As₂Se₃ (R3̄m, no. 166), +2.4% biaxial strain parallel to (0001); optPBE-vdW; computed smallest direct gap 0.167 eV [measured: unstrained As2Se3 (phase not stated): smallest direct gap = 2.0 eV (single crystal, 300 K, optical absorption)]
GeSi₉C₂ (Pmm2, no. 25), uniaxially strained by +2.4% along [100]; HSE06; volume 17 Å³/atom
InSiTe₃, sheet, biaxial in-plane strain ε = +3%; LDA (remark: doubtful); electron effective mass 0.30 m_e
ScIn(PO4)2 (C2/m), (11-2) surface; r2SCAN; surface energy 0.7 J/m2
ZnSnSbBi (R3m, no. 160); PET-OMat-S (machine-learned potential); bulk modulus 36 GPa
C28H28CoN2O12 (P-1); r2SCAN+rVV10; computed band gap 1.4 eV
Ca₄PtAu₃ (Pmm2, no. 25); r2SCAN; states at the Fermi level 0.41 per eV per atom
TaN(101̄0) [P6̄m2] on BaMoO₄(001); r2SCAN+rVV10; shortest distance across 1.95 Å; interface dipole 2.45 eV
Ba₂Zn₃F₁₀ (C2/m, no. 12), (101̄) slab; r2SCAN+rVV10; surface ionization energy 7.2 eV
CsNa₂As (R3m, no. 160); PBEsol; density of states within about 0.2 eV of the Fermi level 0.251 states/eV per atom; mean Fermi velocity 1.272 10⁵ m/s
amorphous Zr51Ti39Hf10 oxide; r2SCAN+rVV10 (remark: a learned potential made the glass); density 5.350 g/cm³; Young's modulus 142.465 GPa; mean coordination of the cations 6.270; mean bond length 2.064 Å; formation energy -3.539 eV/atom
MgAs₂ (P2₁/m, no. 11); PBEsol; volume 21 Å³/atom
In₃AlN₄ (Cm, no. 8), native In interstitial; HSE06 (remark: further charges may be stable); transition level above valence band (+3/+2) 1.30 eV; transition level below conduction band (+3/+2) 0.11 eV; transition level above valence band (+2/+1) 1.36 eV; transition level below conduction band (+2/+1) 0.05 eV; transition level above valence band (+1/0) 1.40 eV; transition level below conduction band (+1/0) 0.01 eV
CaMg5Ga2 (Immm); r2SCAN; shear modulus 23.1 GPa; Young's modulus 58.7 GPa; Poisson ratio 0.27; density 2.71 g/cm³; hydrostatic bulk modulus 42.6 GPa; universal anisotropy index 2.8
rock-salt CsCl (Fm-3m); r2SCAN and r2SCAN+rVV10; highest polar longitudinal frequency 161 cm-1 [measured: CsCl (Pm-3m): zone-centre LO phonon = 168 cm⁻¹]
SrY₂F₈ (C2/m, no. 12); r2SCAN; energy above hull 22 meV/atom; cohesive energy 5.96 eV/atom; density 4.78 g/cm³